Simulation summary

formula  functional  remark  valence-band offset (film minus the substrate) [eV]  conduction-band offset (film minus the substrate) [eV]
GdScO₃(110) (Pnma)/BeO(0001)A (P6₃mc) interface  r²SCAN+rVV10 with HSE06 band edges  4f levels left out  0.491  -2.82